First-principles data

Calculations on Pd5PtCu6 (Cmmm, No. 65) with r²SCAN yield a ΔEf of -0.13 eV atom⁻¹.
With r²SCAN, we obtain for Mg4MnN4 (P-1, No. 2) an energy above the convex hull of 126 meV per atom, an atomization energy per atom of 4.01 eV atom⁻¹ and a crystal density of 3.37 g/cm^3.
With r²SCAN, we obtain for Mo2Pt (C2/m, No. 12) a calculated band-gap energy (incl. SOC) of 0.00 eV.
With r²SCAN, we obtain for La5Ni2As (I4/mcm, No. 140) a ρ × λ (worst axis) of 37.6 ×10⁻¹⁶ Ω m².
Calculations on Rb3H2I3 (P-1) with r²SCAN+rVV10 yield an electric field gradient Vzz at H of 2.94 ×10²¹ V/m², a quadrupole asymmetry parameter for hydrogen of 0.06, a magnitude of CQ(H) of 0.203 MHz and a H NQR frequency ν_NQR (highest line) of 0.155 MHz.
With r²SCAN, we obtain for Mn3AuN (Pm-3m) a magnitude of the spin contribution to the manganese magnetic moment in the presence of SOC of 3.31 Bohr magnetons and a total spin moment M_spin with spin–orbit coupling (SOC) of 11.07 μB per formula unit.
With HSE06, we obtain for the Ni 2p3/2 level in NiPtSi2 (P21/m, No. 11) a binding energy below the Fermi energy of 851.32 eV.
Calculations on Pb2SnSTe2 (Cm, No. 8) with PBEsol yield an ω_max(Γ) of the simulation cell of 175.8 1/cm.
Calculations on a film of ZrNi3(10-10) [P63/mmc] on YOF(0001) [R-3m] with r²SCAN+rVV10 (remark: this method failed a lab check: work of separation) yield a W_sep of 0.87 J/m2.
Calculations on PrCrGe3 (P63/mmc, No. 194) with r²SCAN yield an electric field gradient Vzz at Cr of -1.52 ×10²¹ V/m², a quadrupole asymmetry parameter for chromium of 0.00, a magnitude of CQ(Cr) of 5.52 MHz, a Cr NQR frequency ν_NQR (highest line) of 2.76 MHz, an electric field gradient Vzz at Ge of -2.06 ×10²¹ V/m² and a quadrupole asymmetry parameter for germanium of 0.05.
With r²SCAN with HSE06 band edges, we obtain for Al on Mg's site in MgSiAsP (I212121) (in the growth that favours it most) a formation energy for EF in the middle of the band gap of 0.33 eV.
With r²SCAN+rVV10 with HSE06 band edges, we obtain for Cl on O's site in WO2Cl2 (Pmc21) (site 2a at 0 0.49 0.48) (remark: further charges may be stable) a number of unpaired electrons (q = +1) of 0.00 and a number of unpaired electrons (q = 0) of 1.
With r²SCAN, we obtain for Sn7Si4C3 (R3m) a ΔEf of 0.54 eV atom⁻¹.
Calculations on Ba2ZrO4(001) [I4/mmm] with a Ba3As2O8(0001) [R-3m] overlayer with r²SCAN+rVV10 with HSE06 band edges yield a barrier height for holes going from Ba3As2O8 to Ba2ZrO4 of -1.34 eV and a barrier height for electrons going from Ba2ZrO4 to Ba3As2O8 of 0.317 eV.
With r²SCAN, we obtain for CsSmO2 (P63/mmc, No. 194) a K/μ of 2.03, a longitudinal speed of sound of 4.47 km s⁻¹, a vt of 2.44 km s⁻¹, an average elastic wave velocity vm of 2.72 km s⁻¹, a TD of 300 K and a glass limit of κ_lat of 0.72 W/mK.
Calculations on the vacancy–C complex (V_N–C_N) in sinoite (Si2N2O) with r²SCAN (remark: C_N–v_N(+1) can rearrange into a lower defect; C_N–v_N can rearrange into a lower defect) yield an ε(+1/+2) − Ev of -0.38 eV.